Calculated properties

Within r²SCAN+rVV10, PaHgLiCl6 (space group #163) is found to have an E above hull of 72 meV per atom, an E_coh of 3.75 eV per atom, a ρ of 3.56 g cm⁻³ and a ΔEf with SOC of -1.849 eV per atom.
ScMgRhSn (space group F-43m) was studied in r²SCAN, where its E above hull equals 91 meV per atom, its E_coh equals 4.23 eV per atom, its ρ equals 6.81 g cm⁻³ and its ΔEf with SOC equals -0.617 eV per atom.
Pa2KO5F (space group #123) was studied in r²SCAN, where its E above hull equals 67 meV per atom, its E_coh equals 6.79 eV per atom, its ρ equals 6.06 g cm⁻³ and its ΔEf with SOC equals -3.622 eV per atom.
Within r²SCAN+rVV10, Cd2BaCs2S4 (space group #12) is found to have an E above hull of 11 meV per atom, an E_coh of 3.49 eV per atom and a ρ of 4.43 g cm⁻³.